Q: What does DFT-r2SCAN give for Cu$_{2}$MgO$_{4}$ in I4$_{1}$/a?
A: The magnetic moment is 0.00 μB per formula unit.

Q: What does DFT-r2SCAN give for PrTi2Ir2 in I4/mmm (remark: 4f moments left out)?
A: The net magnetic moment is 0.00 μB per formula unit.

Task: estimate the PBEsol+SOC result for Al$_{2}$Mn$_{7}$ in P$\bar{3}$m1 (remark: doubtful; another spin order may be lower).
Answer: magnetic moment 2.32 μB per formula unit

Task: estimate the r2SCAN+rVV10 result for BBeF$_{5}$ in Cc.
Answer: magnetic moment 0.00 μB/formula unit

Task: estimate the HSE03 result for PbFe2SnO6 in R3.
Answer: magnetic moment per formula unit 0.00 μB

Q: What does DFT-HSE06 give for ZnAlAsS in Pmn21?
A: The net magnetisation per formula unit is 0.00 Bohr magnetons.

Q: What does r2SCAN+U give for fingerite (Cu$_{11}$O$_{26}$V$_{6}$)?
A: The magnetic moment per formula unit is 0.00 μB.

Q: What does HSE06+D3 give for Al$_{5}$Co$_{2}$ in P6$_{3}$/mmc?
A: The total spin moment is 0.00 μB per formula unit.

Q: What does r2SCAN+rVV10 give for WSi2N4 in P63/mmc?
A: The net magnetisation per formula unit is 0.00 Bohr magnetons.

Task: estimate the DFT-r2SCAN result for Au$_{2}$Bi in Fd$\bar{3}$m.
Answer: total spin moment per formula unit 0.00 μB

Q: What does optB88-vdW give for HfFe2Al in Immm (remark: another spin order may be lower)?
A: The magnetic moment is 0.83 μB/formula unit.

Q: What does DFT-r2SCAN give for Se$_{3}$TeW$_{2}$ in P6$_{3}$/mmc?
A: The M$_{tot}$ is 0.00 μB per formula unit.

Q: What does DFT-HSE06 give for Mn$_{3}$MoO$_{6}$ in R3?
A: The total magnetic moment is 0.00 μB per formula unit.

Q: What does DFT-r2SCAN give for Al$_{2}$N$_{2}$O$_{2}$Si in P4$_{1}$22?
A: The net magnetic moment is 0.00 μB per formula unit.

Task: estimate the DFT-PBEsol result for CoCu$_{4}$S$_{7}$Si$_{2}$ in C2 (remark: not the ground state).
Answer: magnetic moment per formula unit 2.98 μB

Q: What does DFT-PBEsol give for CoFe$_{4}$MnO$_{8}$ in F$\bar{4}$3m (remark: doubtful)?
A: The total spin moment is 12.00 μB/formula unit.

Q: What does DFT-HSE06 give for I$_{4}$MoOTl in C2 (remark: not the ground state)?
A: The total spin moment is 1.00 μB per formula unit.

Q: What does DFT-PBE give for Al$_{3}$Ni$_{2}$Tm in P6/mmm (remark: 4f moments left out)?
A: The magnetic moment is 0.00 μB per formula unit.

Q: What does DFT-r2SCAN give for NaSeTl in Pnma?
A: The magnetic moment per formula unit is 0.00 μB.

Task: estimate the HISS result for TbGa2 in P6/mmm (remark: other calculations of this phase find no net moment).
Answer: magnetic moment 6.23 μB per formula unit

Q: What does r2SCAN+rVV10 give for C22H18CoN2O10 in P-1?
A: The total magnetic moment per formula unit is 3.00 μB.

Q: What does r2SCAN+U give for Ga2Mo3O12 in Pbcn?
A: The total magnetic moment is 0.00 μB/formula unit.

Task: estimate the DFT-HSE06 result for AgAs$_{2}$Ga$_{2}$InS$_{2}$ in Pmc2$_{1}$.
Answer: total spin moment 0.00 μB per formula unit

Q: What does DFT-r2SCAN give for Al$_{5}$TiY$_{4}$ in P4/mmm (remark: another spin order may be lower)?
A: The net magnetisation per formula unit is 0.98 Bohr magnetons.

Task: estimate the DFT-r2SCAN result for Ag2CoNa3O4 in Pmn2_1.
Answer: magnetic moment 0.00 μB/formula unit

Q: What does DFT-r2SCAN give for Br$_{6}$Cs$_{2}$Np in Fm$\bar{3}$m (remark: other calculations of this phase find no net moment)?
A: The magnetic moment is 3.00 μB/formula unit.

Task: estimate the rev-vdW-DF2 result for A15 V3Sn in Pm-3n.
Answer: total magnetic moment 0.00 μB/formula unit

Task: estimate the DFT-PBEsol result for PtSiV in P6$_{3}$/mmc.
Answer: net magnetisation per formula unit 0.39 Bohr magnetons

Task: estimate the DFT-r2SCAN result for Pb$_{2}$Pt in I4/mmm.
Answer: total spin moment 0.00 μB/formula unit

Task: estimate the r2SCAN+rVV10 result for Sb$_{2}$SrZn$_{2}$ in P4/nmm.
Answer: magnetic moment 0.00 μB/formula unit

Task: estimate the r2SCAN+rVV10 result for ScZr in P-6m2 (remark: the magnetic order is undecided).
Answer: total spin moment 0.29 μB/formula unit

Q: What does DFT-r2SCAN give for Ni2GaO4 in Fd-3m?
A: The magnetic moment is 3.00 μB/formula unit.